AlAuCu4 (No. 12) by r²SCAN → volume of the conventional unit cell 155.4 Å³, number of formula units Z 2
AlAgTi2 (No. 123) by optB86b-vdW → volume of the conventional unit cell 64.92 Å³, number of atoms in the cell 4
Bi2AuCuSr4 (No. 123) by MACE-MPA-0 (machine-learned potential) → volume of the conventional unit cell 256.2 Å³, number of formula units Z 1
RhRu9 (No. 187) by GFN1-xTB (tight binding) → volume of the conventional unit cell 141.0 Å³, number of atoms in the cell 10
Al2Ir (No. 225) by LDA → volume of the conventional unit cell (12 atoms) 195.9 Å³, volume per atom 16.33 Å³
D019 YMg3 (P63/mmc) by r²SCAN → volume of the conventional unit cell (Z = 2) 200.5 Å³
ordered Hg0.5Zn0.5Se0.5Te0.5 (No. 156) by PET-OMat-S (machine-learned potential) → volume of the conventional unit cell 120.3 Å³, number of atoms in the cell 4
ordered W0.5Mo0.5O3 (No. 123) by PET-OMAD-S (machine-learned potential) → volume of the conventional unit cell 109.7 Å³, number of atoms in the cell 8
MoWSe4 (No. 187) by PBE+D3(BJ) → volume of the conventional unit cell 118.8 Å³, number of formula units Z 1
HfGeSe (No. 129) by PET-OMat-S (machine-learned potential) → volume of the conventional unit cell 114.2 Å³, number of formula units Z 2, volume per atom 19.03 Å³
L12 Pt3Ti (No. 221) by r2SCAN+rVV10 → volume of the conventional unit cell (Z = 1) 59.66 Å³
GaAlN2 (Pmn21) by PET-MAD-S 1.6 (machine-learned potential) → volume of the conventional unit cell 87.16 Å³, number of atoms in the cell 8
GaYN2 (No. 156) by GGA-PBE → volume of the conventional unit cell (Z = 1) 60.58 Å³, volume per atom 15.14 Å³
PtZrS2Se2 (No. 6) by optB88-vdW → volume of the conventional unit cell 134.0 Å³, number of formula units Z 1, volume per atom 22.34 Å³
Ti2GeO6 (P-31m) by HSE → volume of the conventional unit cell (9 atoms) 87.05 Å³
K2SrZn2S4 (C2/m) by r2SCAN+D3(BJ)-ATM → volume of the conventional unit cell (Z = 2) 448.5 Å³
V2O5 (No. 139) by MACE-MPA-0 (machine-learned potential) → volume of the conventional unit cell (14 atoms) 224.7 Å³
Co2I3Cl (No. 5) by HSE → volume of the conventional unit cell 464.4 Å³, number of formula units Z 2, volume per atom 38.70 Å³
MgSnO2 (No. 11) by PBE+D3(BJ) → volume of the conventional unit cell (Z = 2) 125.7 Å³
WCrSi4 (C2/m) by GGA-PBEsol → volume of the conventional unit cell 150.6 Å³, number of formula units Z 2
AlIrRuHf (No. 216) by LDA → volume of the conventional unit cell (Z = 4) 236.0 Å³, volume per atom 14.75 Å³
α-CaF2 by GGA-PBE → volume of the conventional unit cell 166.6 Å³, number of atoms in the cell 12, volume per atom 13.88 Å³
GeS2F12 (No. 58) by r2SCAN+rVV10 → volume of the conventional unit cell (Z = 2) 415.5 Å³
MoHf2C2N (No. 44) by TM → volume of the conventional unit cell 136.8 Å³, number of atoms in the cell 12, volume per atom 11.40 Å³